Calculated properties

| compound | symmetry | system | method | energy of cleavage [J m⁻²] |
|---|---|---|---|---|
| Y2GeCl2 | R-3m | two-dimensional (2D) nanosheet, 3L | vdW-DF2 | 0.2 |
| CoAsO4 | C2/m | two-dimensional (2D) nanosheet, 2L | HSE06+D3 | 0.3 |
| CoTeS | P3m1 | sheet, 4 layers | rVV10 | 0.7 |
| TaW2S6 | Cm | sheet, 1 layer | rVV10 | 0.5 |
| In2Po5 | C2/m | two-dimensional (2D) nanosheet, 2L | DFT (LDA) | 0.3 |
| TaGeTe4 | Cmc21 | two-dimensional (2D) nanosheet, 1L | rVV10 | 0.4 |
| Sn2Se3Te | Pmn21 | two-dimensional (2D) nanosheet, 1L | r²SCAN+D3(BJ) | 0.3 |
| BiTeSe4 | P2/m | sheet, 4 layers | rVV10 | 0.5 |
| MoSeTe | Pnnm | two-dimensional (2D) nanosheet, 3L | rVV10 | 0.5 |
| TaMoS4 | Pmma | sheet, 3 layers | r²SCAN+D3(BJ) | 0.5 |
| AlPS4 | C2/m | two-dimensional (2D) nanosheet, 1L | PET-OMat-S+D3(BJ) (machine-learned potential) | 0.3 |
| TaMoS3Se | Cm | two-dimensional (2D) nanosheet, 3L | r²SCAN+D3(BJ) | 0.5 |